Q: What does r²SCAN+U+rVV10 give for TlVF2 (thallium vanadium fluoride) (No. 166)?
A: The ΔE_hull is 195 meV atom⁻¹, the electronic DOS g(EF) is 0.20 per eV per atom, the unrenormalized Sommerfeld coefficient γ0 is 1.88 mJ/(mol K²), the density ρ is 6.54 g/cm^3 and the spin-orbit-corrected formation energy per atom is -2.047 eV/atom.

Task: estimate the PET-MAD, harmonic, on a structure that the potential relaxed and DFT didn't result for Ti2GeO5 (No. 74).
Answer: upper-to-lower edge frequency ratio of the lowest phonon band gap (machine-learning potential, 1 if no gap) 1, zero-point vibrational energy (ZPVE) from a machine-learning interatomic potential 68.6 meV atom⁻¹ and vibrational entropy at 298 K by a learned potential 145.6 J/(mol K)

Task: estimate the DFT (r2SCAN) result for Bi2SiO5 (No. 15).
Answer: lattice vibrational entropy at 50 K 26.4 J/(mol K), lattice vibrational entropy at 100 K 68.8 J/(mol K), lattice vibrational entropy at 200 K 140.8 J/(mol K), lattice vibrational entropy at 298 K 196.8 J/(mol K), lattice vibrational entropy at 600 K 316.0 J/(mol K) and lattice vibrational entropy at 1000 K 412.0 J/(mol K)

Q: What does DFT (r2SCAN) give for Mn2Pd3Ag (P4/mmm)?
A: The ΔE_hull is 5 meV atom⁻¹, the atomization energy per atom is 4.02 eV/atom, the electronic DOS g(EF) is 0.25 per eV per atom, the unrenormalized Sommerfeld coefficient γ0 is 3.48 mJ/(mol K²) and the density ρ is 9.78 g/cm^3.

Task: estimate the DFT (r2SCAN) result for Ca2Pd5Cu2In intermetallic (No. 127).
Answer: ΔE_hull 0.0 meV atom⁻¹, atomization energy per atom 4.05 eV/atom, electronic DOS g(EF) 0.35 per eV per atom, unrenormalized Sommerfeld coefficient γ0 8.2 mJ/(mol K²) and density ρ 8.23 g/cm^3

Task: estimate the DFT (r2SCAN) result for Ca2PdZn3Al4 intermetallic (No. 115).
Answer: ΔE_hull 71 meV atom⁻¹, atomization energy per atom 3.11 eV/atom, electronic DOS g(EF) 0.40 per eV per atom, unrenormalized Sommerfeld coefficient γ0 9.3 mJ/(mol K²) and density ρ 4.27 g/cm^3

Q: What does r²SCAN+U give for KBaFeO3 (Cmce)?
A: The lattice vibrational entropy at 50 K is 19.2 J/(mol K), the lattice vibrational entropy at 100 K is 58.8 J/(mol K), the lattice vibrational entropy at 200 K is 124.8 J/(mol K), the lattice vibrational entropy at 298 K is 172.8 J/(mol K), the lattice vibrational entropy at 600 K is 268.2 J/(mol K) and the lattice vibrational entropy at 1000 K is 342.6 J/(mol K).

Q: What does DFT (r2SCAN) give for D03 Mg3La?
A: The λ is 0.29, the relative contribution of the three lowest phonon branches to λ is 54 %, the critical temperature for superconductivity is 0.00 K, the Tc^aniso is 0.00 K, the phonon-enhanced Sommerfeld coefficient is 5.7 mJ/(K² mol of formula units) and the electronic density of states N(EF) for both spin directions is 0.47 per eV per atom.
Experimentally, it has a Sommerfeld coefficient of 3.7 mJ/(mol K²) (specific heat).

Task: estimate the DFT (r2SCAN) result for Y6MoO12 (yttrium molybdenum oxide) (No. 148).
Answer: Cv (T = 50 K) 51 J/(mol K), Cv (T = 100 K) 154 J/(mol K), Cv (T = 200 K) 300 J/(mol K), Cv (T = 298 K) 374 J/(mol K), Cv (T = 600 K) 445 J/(mol K) and Cv (T = 1000 K) 462 J/(mol K)

Task: estimate the a learned potential, harmonic, at constant volume, without any electrons' part, on a structure that the potential relaxed and DFT didn't result for CaCu5-type Cu5Sr.
Answer: lattice specific heat Cv at 298 K (harmonic phonons, ML potential) 143.4 J/(mol K)

Task: estimate the r²SCAN+rVV10 result for YAg2SnCl8 (yttrium silver tin chloride) (No. 10).
Answer: ΔE_hull 68 meV atom⁻¹, atomization energy per atom 3.52 eV/atom, electronic DOS g(EF) 0.27 per eV per atom, unrenormalized Sommerfeld coefficient γ0 7.6 mJ/(mol K²), density ρ 3.77 g/cm^3 and spin-orbit-corrected formation energy per atom -1.463 eV/atom

Task: estimate the r²SCAN+rVV10 result for Sr3P2 (strontium phosphide) (No. 122).
Answer: lattice vibrational entropy at 50 K 23.5 J/(mol K), lattice vibrational entropy at 100 K 69.0 J/(mol K), lattice vibrational entropy at 200 K 139.5 J/(mol K), lattice vibrational entropy at 298 K 185.5 J/(mol K), lattice vibrational entropy at 600 K 270.5 J/(mol K) and lattice vibrational entropy at 1000 K 333.5 J/(mol K)

Q: What does DFT (r2SCAN) give for Eu2ZnP2 (europium zinc phosphide) (No. 36)?
A: The ΔE_hull is 0.0 meV atom⁻¹, the atomization energy per atom is 3.69 eV/atom, the electronic DOS g(EF) is 0.15 per eV per atom, the unrenormalized Sommerfeld coefficient γ0 is 1.75 mJ/(mol K²) and the density ρ is 6.10 g/cm^3.

Q: What does PBEsol+DMFT give for the (110) facet of Ti6C5 (titanium carbide) (No. 12) (4.4 Å slab)?
A: The Sommerfeld coefficient γ is 29.30 mJ/(mol K²).

Task: estimate the DFT (r2SCAN) result for ordered Mg0.5Zn0.5SiAs2 (No. 82).
Answer: lattice vibrational entropy at 50 K 12.0 J/(mol K), lattice vibrational entropy at 100 K 37.2 J/(mol K), lattice vibrational entropy at 200 K 82.4 J/(mol K), lattice vibrational entropy at 298 K 116.0 J/(mol K), lattice vibrational entropy at 600 K 181.6 J/(mol K) and lattice vibrational entropy at 1000 K 231.6 J/(mol K)

Task: estimate the PBEsol+DMFT result for Nb2MoRu9 intermetallic (No. 164).
Answer: Sommerfeld coefficient γ 36.64 mJ/(mol K²)

Q: What does PBEsol+DMFT give for NiGe2 (nickel germanide) (No. 12)?
A: The Sommerfeld coefficient γ is 2.490 mJ/(mol K²).

Q: What does PBEsol+DMFT give for D019 Fe3Ga (P63/mmc)?
A: The Sommerfeld coefficient γ is 85.92 mJ/(mol K²).

Q: What does DFT (r2SCAN) give for Sc4Ni2IrCu intermetallic (No. 166)?
A: The ΔE_hull is 2 meV atom⁻¹, the atomization energy per atom is 5.16 eV/atom, the electronic DOS g(EF) is 0.56 per eV per atom, the unrenormalized Sommerfeld coefficient γ0 is 10.56 mJ/(mol K²), the density ρ is 7.07 g/cm^3 and the spin-orbit-corrected formation energy per atom is -0.598 eV/atom.

Q: What does PBEsol+DMFT give for MnP-type PdGe (external pressure of 7.5 GPa)?
A: The Sommerfeld coefficient γ is 1.028 mJ/(mol K²).

Q: What does DFT (r2SCAN) give for EuAg5In (Pnma)?
A: The ΔE_hull is 0.0 meV atom⁻¹, the atomization energy per atom is 2.92 eV/atom, the electronic DOS g(EF) is 0.43 per eV per atom, the unrenormalized Sommerfeld coefficient γ0 is 7.14 mJ/(mol K²) and the density ρ is 9.15 g/cm^3.

Task: estimate the DFT (r2SCAN) result for CaAuZn3 (I4mm).
Answer: ΔE_hull 37 meV atom⁻¹, atomization energy per atom 2.39 eV/atom, electronic DOS g(EF) 0.43 per eV per atom, unrenormalized Sommerfeld coefficient γ0 5.10 mJ/(mol K²), density ρ 7.51 g/cm^3 and spin-orbit-corrected formation energy per atom -0.418 eV/atom

Q: What does DFT (r2SCAN) give for NiPd4ZnGa2 (P4/mmm)?
A: The ΔE_hull is 81 meV atom⁻¹, the atomization energy per atom is 4.02 eV/atom, the electronic DOS g(EF) is 0.42 per eV per atom, the unrenormalized Sommerfeld coefficient γ0 is 7.84 mJ/(mol K²) and the density ρ is 10.37 g/cm^3.

Task: estimate the DFT (r2SCAN) result for YMgNiCu intermetallic (No. 216).
Answer: ΔE_hull 99 meV atom⁻¹, atomization energy per atom 3.77 eV/atom, electronic DOS g(EF) 0.65 per eV per atom, unrenormalized Sommerfeld coefficient γ0 6.12 mJ/(mol K²) and density ρ 5.62 g/cm^3